Calculated properties

- PrRu2Si2 (I4/mmm): DFT-r2SCAN energy released on reaction with solid magnesium 0.00 eV per Mg atom, relative mass increase Δm/m_0 for the first Mg uptake step 0.0 %